DFT results

At the DFT (r2SCAN) level, the Mössbauer signal from 197Au nuclei in CaPdAuSn (space group #216) shows a quadrupole splitting (Au) of 0.00 mm/s.

At the r2SCAN+rVV10 level, Cu2BeGeTe4 (space group #82) shows a mean on site force constant (Cu) of 77 N/m, a mean on site force constant (Be) of 99 N/m, a mean on site force constant (Ge) of 158 N/m and a mean on site force constant (Te) of 136 N/m.